Mn2Rh2Sb in P-4m2, #115 by r²SCAN -> magnetic moment 5.18 μB per formula unit
YbMgSn in P-62m, #189 by r²SCAN -> magnetic moment 0.00 μB per formula unit
CsLuCdTe3 in Cmcm, #63 by HSE -> magnetic moment 0.00 μB per formula unit
Ta7Nb6Te26 in R-3c, #167 by r2SCAN+D4 -> magnetic moment 0.00 μB per formula unit